Simulation summary

optB86b-vdW run on C14 Os₂Y in P6₃/mmc, #194 finished: net magnetic moment = 0.00 μB per formula unit